DFT results

HSE06+SOC gives holes in In2AlAsSe3 (Cm) a Seebeck coefficient at 600 K and a carrier concentration of 1e+18 cm⁻³ of 644 μV/K, a Seebeck coefficient at 600 K and a carrier concentration of 1e+19 cm⁻³ of 446 μV/K, a Seebeck coefficient at 600 K and a carrier concentration of 1e+20 cm⁻³ of 249 μV/K and a Seebeck coefficient at 600 K and a carrier concentration of 1e+21 cm⁻³ of 68 μV/K.

PBEsol gives Nb$_2$WRe$_5$N$_{12}$ (P321) a V/N of 11.2 A^3/atom.

r2SCAN gives the arsenic 3d core state in chalcopyrite cadmium germanium arsenide (reference: arsenic, in space group 166) a binding energy relative to the valence band maximum of 40.59 eV, a shift in binding energy of -1.11 eV, an initial-state contribution to the core-level shift of -1.25 eV and a BE shift due to core-hole screening of 0.15 eV.

r2SCAN+rVV10 predicts that hexagonal LiPd(10-10) on a cubic Cu(100) substrate, coincidence cell 4 has a shortest distance across the interface of 2.40 Å.

r2SCAN+rVV10 gives Ti3NbSe8 (R-3m) a monolayer thickness t (top to bottom atomic plane) of 3.13 Å, a lattice strain on going from bulk to free-standing monolayer of 0.0 %, a bulk interlayer spacing of 6.32 Å and a d$_{min}$ (interlayer, atom to atom) of 3.76 Å.

r2SCAN predicts that B$_6$Sb (R-3m) has a CBM effective mass of 0.22 m₀.

r2SCAN predicts that Y$_3$Fe$_2$B$_2$N$_3$ (I4/mmm) has a calculated bandgap energy of 0.00 eV.

r2SCAN predicts that Mg$_2$Si$_5$N$_8$ (Pmn2$_1$) has a K$_0$ of 191 GPa.